First-principles data

We ran r²SCAN+rVV10 on CHAgO2 [Pccn] and found that its nearest-neighbour bond length d(H–C) is 1.10 angstrom, its nearest-neighbour bond length d(C–O) is 1.25 angstrom and its nearest-neighbour bond length d(Ag–O) is 2.29 angstrom.
We ran DFT (r2SCAN) on Rb2CuCdF6 [P4/mmm] and found that its nearest-neighbour bond length d(Cu–F) is 1.95 angstrom, its nearest-neighbour bond length d(Cd–F) is 2.21 angstrom and its nearest-neighbour bond length d(Rb–F) is 2.94 angstrom.
When Cs4NaCe3Te8 [R-3m] is calculated with r²SCAN+rVV10, the nearest-neighbour bond length d(Ce–Te) is 3.11 angstrom, the nearest-neighbour bond length d(Na–Te) is 3.25 angstrom and the nearest-neighbour bond length d(Cs–Te) is 3.74 angstrom.
We ran r²SCAN+U on NaTiVF6 [C2/c] and found that its nearest-neighbour bond length d(Ti–F) is 1.98 angstrom, its nearest-neighbour bond length d(V–F) is 2.07 angstrom and its nearest-neighbour bond length d(Na–F) is 2.30 angstrom.